crystal  space group  case  method  remark  result
InAg2AsTe4  I-4, no. 82  -  DFT-r2SCAN  -  directionally averaged hole effective mass (harmonic mean) 0.691 m_0
ScInSeS  R3m  -  DFT-r2SCAN  -  In NQCC (absolute value) 72.7 MHz; highest nuclear quadrupole resonance frequency of indium 12.1 MHz; electric field gradient Vzz at Se 4.88 ×10²¹ V/m²; selenium electric field gradient (EFG) asymmetry parameter 0.00; electric field gradient Vzz at S 1.04 ×10²¹ V/m²; sulfur electric field gradient (EFG) asymmetry parameter 0.00
Al4InP3As2  I-4m2, no. 119  -  PET-MAD-S 1.6 (machine-learned potential)  -  formation energy from the elements -0.62 eV atom⁻¹
YNiGa  P63/mmc  -  PET-OMat-S (machine-learned potential)  without LO-TO splitting  highest Γ-point phonon frequency 215 1/cm
CuCs2PS4  Fddd, no. 70  -  DFT-HSE06  -  calculated minimum vertical gap between the valence and conduction bands 3.07 eV; calculated SOC-corrected band gap 2.74 eV
NiPdSr  Imma, no. 74  -  SevenNet-0 (machine-learned potential)  -  GH 22.36 GPa; isotropic Young's modulus in the Voigt–Reuss–Hill (VRH) scheme 60.45 GPa; VRH Poisson's ratio 0.352; speed of sound (longitudinal, polycrystalline) 3.645 km/s; polycrystalline transverse sound velocity 1.744 km/s; θD from elastic constants 218.7 K
CaWO4 (calcium tungstate)  P2/c, no. 13  (001) surface plane, terminated by O over O  DFT-r2SCAN  -  outward shift δz of outer O atoms with respect to mid-slab -0.22 Å
VWGeSi3  Amm2  Hf substituting for W, 1 in 6  r2SCAN-L  doubtful: it includes the strain energy of another functional's geometry  ΔE_sub 0.20 eV